[r2SCAN+rVV10] CuSiAsS [R3m]: density = 4.38 g/cm³, energy above competing phases = -22 meV/atom, cohesive energy = 4.13 eV/atom
[r2SCAN] BaSiBi2 [P21]: density = 7.01 g/cm³, energy above competing phases = 66 meV/atom, cohesive energy = 3.35 eV/atom, states at Fermi level = 0.15 per eV per atom
[r2SCAN] tetragonal La2InGe2 [P4/mbm]: density = 6.73 g/cm³, energy above competing phases = -41 meV/atom, cohesive energy = 4.47 eV/atom, states at Fermi level = 0.47 per eV per atom
[r2SCAN] orthorhombic MoCo7 [Pmmm]: density = 9.174 g/cm³, mean distance to the nearest neighbour = 2.469 Å, lattice constant a = 2.531 Å, lattice constant b = 5.108 Å, lattice constant c = 7.120 Å, mean distance from the Mo site to its 12 nearest neighbours = 2.594 Å
[r2SCAN+D4] rhombohedral Bi2Sb2S3 [R-3m]: density = 6.42 g/cm³, energy above competing phases = 35 meV/atom, states at Fermi level = 0.03 per eV per atom
[r2SCAN+rVV10] amorphous Nb69Ti31 oxide (remark: a learned potential made the glass): density = 4.190 g/cm³, Young's modulus = 78.804 GPa, mean coordination of the cations = 5.529, mean bond length = 1.953 Å, formation energy = -2.967 eV/atom
[r2SCAN+rVV10] amorphous Ti71Nb9Te20 oxide (remark: a learned potential made the glass): density = 4.24 g/cm³
[r2SCAN] Ba2Pd6P3 [P-62m]: density = 7.68 g/cm³
[r2SCAN] orthorhombic Na3Pd [Pnma]: density = 2.84 g/cm³, energy above competing phases = 57 meV/atom, cohesive energy = 1.85 eV/atom, states at Fermi level = 0.31 per eV per atom
[r2SCAN+rVV10] amorphous Ge50Sb12Te38 (remark: a learned potential made the glass): density = 5.513 g/cm³, Young's modulus = 34.813 GPa, mean coordination = 3.167, mean bond length = 2.650 Å, formation energy = 0.088 eV/atom
[r2SCAN+rVV10] amorphous As21In17S6Se56 (remark: a learned potential made the glass): density = 4.83 g/cm³
[r2SCAN] inverse Heusler Mn2RuGa: density = 8.40 g/cm³, energy above competing phases = -33 meV/atom, cohesive energy = 4.19 eV/atom, states at Fermi level = 0.34 per eV per atom